First-principles data

At the vdW-DF3-opt2 level, Ge$_3$S$_2$Te$_4$ (P3m1, trigonal) shows a unit cell volume (Z = 1) of 221.9 Å³.
At the PET-OMat-S (machine-learned potential) level, HfV$_3$ (Fm$\bar{3}$m, cubic) shows a unit cell volume of 248.9 Å³ and a number of atoms in the cell of 16.
According to HSE06, chalcopyrite AgAlSe2 (I-42d) has a unit cell volume (Z = 4) of 395.8 Å³.
At the MACE-MPA-0 (machine-learned potential) level, B$_4$Al$_2$Sb$_2$PN$_3$ (Pm, monoclinic) shows a unit cell volume of 174.3 Å³, a number of formula units Z of 1 and a volume per atom of 14.53 Å³.
At the PBEsol level, magnesium hafnate (MgHfO$_3$) (C2/m, monoclinic) shows a unit cell volume of 246.9 Å³ and a number of atoms in the cell of 20.
At the PBEsol level, potassium lead tribromide (KPbBr$_3$) (Cmcm, orthorhombic) shows a unit cell volume of 678.6 Å³ and a number of formula units Z of 4.
According to SCAN0, KN3 (R-3m) has a unit cell volume (hexagonal axes) of 239.0 Å³ and a number of atoms in the cell of 12.
According to GFN1-xTB (tight binding), PbSi3C2Ge2 (P3m1) has a unit cell volume (Z = 1) of 136.2 Å³.